Calculated properties

crystal & symmetry & system & method & remark & result \\
\hline
Rb$_2$SnCl$_6$ & Fm$\bar{3}$m, no. 225 & n-type conduction & r2SCAN + spin-orbit coupling & - & thermoelectric power at 600 K and a carrier density of 1e+18 cm⁻³ -493 μV K⁻¹; thermoelectric power at 600 K and a carrier density of 1e+19 cm⁻³ -298 μV K⁻¹; thermoelectric power at 600 K and a carrier density of 1e+20 cm⁻³ -125 μV K⁻¹ \\
ZnAuF$_6$ & P2$_1$/c, no. 14 & - & DFT-r2SCAN & - & Zn-projected ⟨ω$_{ph}$⟩ 185 cm^-1; Au-projected ⟨ω$_{ph}$⟩ 169 cm^-1; F-projected ⟨ω$_{ph}$⟩ 290 cm^-1 \\
MgTiRhIn & P4mm, no. 99 & - & DFT-r2SCAN & - & Ti NQCC (absolute value) 14.8 MHz; maximum titanium nuclear quadrupole resonance (NQR) frequency 3.16 MHz; rhodium electric field gradient (V$_{zz}$) -0.57 ×10²¹ V/m²; Rh quadrupolar asymmetry parameter η$_Q$ 0.00; indium electric field gradient (V$_{zz}$) -0.32 ×10²¹ V/m²; In quadrupolar asymmetry parameter η$_Q$ 0.00 \\
La$_3$Ru$_2$Ga$_9$ & Immm, no. 71 & - & DFT-r2SCAN & - & ruthenium electric field gradient (V$_{zz}$) -2.15 ×10²¹ V/m²; Ru quadrupolar asymmetry parameter η$_Q$ 0.09; Ru NQCC (absolute value) 23.9 MHz; maximum ruthenium nuclear quadrupole resonance (NQR) frequency 7.16 MHz \\
Ta$_5$Rh$_4$Ir & P4/mmm, no. 123 & - & DFT-r2SCAN & - & elastic modulus c$_{11}$ 417 GPa; elastic modulus c$_{12}$ 165 GPa; elastic modulus c$_{13}$ 195 GPa; elastic modulus c$_{33}$ 436 GPa; elastic modulus c$_{44}$ 119 GPa; elastic modulus c$_{66}$ 38.4 GPa \\
ZnSn$_3$O$_7$ & P$\bar{1}$, no. 2 & ($\bar{2}$41) surface plane & DFT-r2SCAN & - & E$_{surf}$ 1.28 J/m² \\
CuAu-I ordered InGaAs$_2$ & - & 300 K & r2SCAN+rVV10 & - & Λ$_{median}$ of heat-carrying phonons 230 nm; v$_{median}$ of heat-carrying phonons 2.3 km s⁻¹; median τ$_{ph}$ (heat carriers) 100 ps \\
MgRu$_4$Sn$_3$ & I4/mmm, no. 139 & - & DFT-r2SCAN & - & magnesium electric field gradient (V$_{zz}$) -0.13 ×10²¹ V/m²; Mg quadrupolar asymmetry parameter η$_Q$ 0.00; Mg NQCC (absolute value) 0.636 MHz; maximum magnesium nuclear quadrupole resonance (NQR) frequency 0.191 MHz; ruthenium electric field gradient (V$_{zz}$) 1.76 ×10²¹ V/m²; Ru quadrupolar asymmetry parameter η$_Q$ 0.64 \\
Sr$_6$Se$_5$S & C2/m, no. 12 & n-type conduction & r2SCAN + spin-orbit coupling & - & peak τ-scaled power factor σS²/τ at room temperature 10 ×10¹⁰ W/(m K² s); peak τ-scaled power factor σS²/τ at 600 K 28 ×10¹⁰ W/(m K² s); peak τ-scaled power factor σS²/τ at 900 K 48 ×10¹⁰ W/(m K² s) \\
YbThGe2O7 & C2 & - & DFT-r2SCAN & - & DOS at the Fermi level 0.30 per eV per atom \\
BaLaAgTeS2 & Cmcm & - & r2SCAN+rVV10 & elastically unstable & volumetric mass density 5.27 g cm⁻³ \\
AsSeS & P2$_1$, no. 4 & - & r2SCAN and r2SCAN+rVV10 & signs depend on the cell's orientation & linear electro-optic coefficient r$_{22}$ 3.28 pm/V; linear electro-optic coefficient r$_{12}$ -2.60 pm/V; linear electro-optic coefficient r$_{41}$ 1.91 pm/V; linear electro-optic coefficient r$_{43}$ -1.56 pm/V; linear electro-optic coefficient r$_{61}$ -1.52 pm/V; linear electro-optic coefficient r$_{52}$ 0.59 pm/V \\
defect chalcopyrite ZnAl$_2$Te$_4$ & - & - & r2SCAN+rVV10 with HSE06 band edges & - & p-type Fermi-level pinning energy relative to the valence band maximum 0.50 eV; n-type doping limit below the CBM 0.59 eV \\
Ca2MgTcO6 & P21/c & - & DFT-r2SCAN & - & Mg NQCC (absolute value) 4.01 MHz; maximum magnesium nuclear quadrupole resonance (NQR) frequency 1.18 MHz; technetium electric field gradient (V$_{zz}$) 8.99 ×10²¹ V/m²; Tc quadrupolar asymmetry parameter η$_Q$ 0.30; Tc NQCC (absolute value) 28.0 MHz; maximum technetium nuclear quadrupole resonance (NQR) frequency 4.64 MHz \\
β-Al0.75Ga1.25O3/β-Al1.25Ga0.75O3 on β-Al0.75Ga1.25O3(010) & - & - & a dielectric-dependent hybrid + spin-orbit coupling & this method failed a lab check: barrier for holes & barrier height for holes going from β-Al$_{0.75}$Ga$_{1.25}$O$_3$ to β-Al$_{1.25}$Ga$_{0.75}$O$_3$ 0.0783 eV \\
La$_2$MnRh$_4$Ge$_3$ & P$\bar{4}$m2, no. 115 & - & DFT-r2SCAN & - & average volume per atom 18.6 A^3/atom \\